Calculated properties

Within MACE-MPA-0 (machine-learned potential), tetragonal Sc-Zr-Zn compound Sc4ZrZn (P4/mmm, No. 123) is found to have a volume of the unit cell (Z = 1) of 135.2 Å³.
Within PBEsol+D3(BJ), orthorhombic barium calcium oxide BaCa3O4 (Cmmm, No. 65) is found to have a volume of the unit cell of 240.3 Å³ and a number of formula units Z of 2.
Within PET-OMAD-S (machine-learned potential), InGa2AlP4 (I-42m) is found to have a volume of the unit cell of 342.7 Å³ and a number of formula units Z of 2.
Ti2MoSn (Fm-3m) was studied in r2SCAN meta-GGA, where its volume of the unit cell (Z = 4) equals 273.1 Å³.
orthorhombic Ag2AsOF5 (Imm2, No. 44) was studied in AM05, where its volume of the unit cell equals 322.9 Å³, its number of atoms in the cell equals 18 and its volume per atom equals 17.94 Å³.
Within PET-OMAD-S (machine-learned potential), rhombohedral InGa4N3As2 (R3m, No. 160) is found to have a volume of the unit cell (hexagonal axes) of 490.2 Å³ and a number of atoms in the cell of 30.
hexagonal tungsten trisulfide (WS3) (P6/mmm, No. 191) was studied in PET-OMat-S (machine-learned potential), where its volume of the unit cell equals 332.7 Å³ and its number of formula units Z equals 3.
triclinic zinc copper molybdenum oxide ZnCuMo2O8 (P-1, No. 2) was studied in r2SCAN meta-GGA, where its volume of the unit cell (Z = 1) equals 138.1 Å³.
Within r2SCAN meta-GGA, Mg2H3(BH4) (R-3m) is found to have a volume of the unit cell (hexagonal axes) of 540.6 Å³ and a number of atoms in the cell of 60.
rhombohedral Ca-Ag-Zn compound Ca3Ag2Zn7 (R-3m, No. 166) was studied in r2SCAN meta-GGA, where its volume of the unit cell (hexagonal axes) equals 681.9 Å³ and its number of formula units Z equals 3.
Within r2SCAN meta-GGA, orthorhombic rhodium antimonide Rh5Sb (Cmmm, No. 65) is found to have a volume of the unit cell (Z = 2) of 175.6 Å³.
trigonal molybdenum sulfide Mo3S8 (P3m1, No. 156) was studied in r2SCAN+rVV10, where its volume of the unit cell (33 atoms) equals 776.5 Å³.
trigonal TlInTeO6 (P321, No. 150) was studied in r2SCAN+rVV10, where its volume of the unit cell equals 345.3 Å³ and its number of atoms in the cell equals 27.
1144-type KCaFe4As4 was studied in r2SCAN meta-GGA, where its volume of the unit cell (Z = 1) equals 200.2 Å³.
Within r2SCAN meta-GGA, BaLaCoO4 (Cmmm) is found to have a volume of the unit cell (28 atoms) of 386.1 Å³.
hexagonal aluminum platinum gallium silicide Al4Pt2GaSi (P-6m2, No. 187) was studied in PET-OMAD-S (machine-learned potential), where its volume of the unit cell (8 atoms) equals 128.2 Å³.
Within r2SCAN meta-GGA, monoclinic sodium lithium beryllium fluoride NaLi2BeF6 (C2/c, No. 15) is found to have a volume of the unit cell (Z = 4) of 486.8 Å³.
SrCuF5 (C2/c) was studied in HSE06 hybrid DFT, where its volume of the unit cell equals 431.5 Å³, its number of formula units Z equals 4 and its volume per atom equals 15.41 Å³.
Within PET-OMat-S+D3(BJ) (machine-learned potential), MgZn5O6 (P3m1) is found to have a volume of the unit cell (Z = 1) of 145.1 Å³.
monoclinic zirconium niobium palladium silicide ZrNbPd2Si4 (Pm, No. 6) was studied in DFT (PBEsol), where its volume of the unit cell equals 123.8 Å³ and its number of atoms in the cell equals 8.
Within DFT (PBEsol), orthorhombic Mg-Y-Mn-Ni compound MgY5Mn3Ni3 (Imm2, No. 44) is found to have a volume of the unit cell (Z = 2) of 456.4 Å³.
Within r2SCAN+rVV10, Na3N (Pm-3m) is found to have a volume of the unit cell of 103.6 Å³ and a number of formula units Z of 1.
orthorhombic calcium palladium germanide Ca2Pd4Ge3 (Cmce, No. 64) was studied in r2SCAN meta-GGA, where its volume of the unit cell (36 atoms) equals 647.3 Å³.
Within PET-OMat-S (machine-learned potential), tetragonal Ti-Ag compound Ti2Ag (I4/mmm, No. 139) is found to have a volume of the unit cell of 103.9 Å³ and a number of formula units Z of 2.
Within r2SCAN meta-GGA, tetragonal diiron boride (I4/mcm, No. 140) is found to have a volume of the unit cell (12 atoms) of 109.7 Å³ and a volume per atom of 9.142 Å³.
hexagonal Zr-Ni-Ag-Al compound ZrNiAgAl (P-6m2, No. 187) was studied in DFT (PBEsol), where its volume of the unit cell equals 129.4 Å³, its number of atoms in the cell equals 8 and its volume per atom equals 16.18 Å³.
Ga2CO (R3m) was studied in DFT (PBEsol), where its volume of the unit cell (hexagonal axes, Z = 3) equals 148.0 Å³.
Within r2SCAN meta-GGA, cubic Ir-Pd-In compound IrPdIn2 (Fm-3m, No. 225) is found to have a volume of the unit cell of 274.1 Å³ and a number of formula units Z of 4.
Within PET-MAD-S 1.6 (machine-learned potential), orthorhombic Ta-Nb-Ir-Al compound Ta2NbIr3Al3 (Amm2, No. 38) is found to have a volume of the unit cell of 279.2 Å³, a number of formula units Z of 2 and a volume per atom of 15.51 Å³.
Within r2SCAN meta-GGA, tetragonal Ti2Pt2Ni2InAl (P-4m2, No. 115) is found to have a volume of the unit cell of 117.3 Å³, a number of atoms in the cell of 8 and a volume per atom of 14.66 Å³.
Within r2SCAN meta-GGA, cubic manganese aluminum carbide Mn3AlC (Pm-3m, No. 221) (remark: doubtful) is found to have a volume of the unit cell (5 atoms) of 62.10 Å³.
orthorhombic magnesium mercury oxide MgHg2O3 (Pmm2, No. 25) was studied in DFT (PBEsol), where its volume of the unit cell equals 182.5 Å³, its number of atoms in the cell equals 12 and its volume per atom equals 15.21 Å³.